crystal & functional & remark & average Born effective charge of Al [e] & average Born effective charge of Hf [e] & average Born effective charge of O [e] & average Born effective charge of Zr [e] \\
\hline
amorphous Hf0.39Al0.32Zr0.29O1.84 & r2SCAN+rVV10 & a learned potential made the glass & 2.99 & 4.91 & -2.33 & 4.95 \\